Calculated properties

DFT-r2SCAN predicts that ilmenite-type zinc metatitanate has a self-trapped electron level depth of 1.31 eV, a self-trapping energy of the electron polaron of 0.50 eV and an E_ST (electron localised on a metal or metalloid) of 0.50 eV.